triclinic ZnNi$_{3}$B$_{4}$O$_{10}$ (P1) by Boltzmann equation in r²SCAN+U (remark: without scattering by spins) -> lattice thermal conductivity anisotropy κ$_{max}$/κ$_{min}$ at room temperature (r2SCAN+U, BTE) 1.98, lattice thermal conductivity along the least conductive direction at room temperature (BTE, r2SCAN+U) 3.56 W/(m K), κ$_{l}$,avg at room temperature from r²SCAN+U 5.10 W/(m K)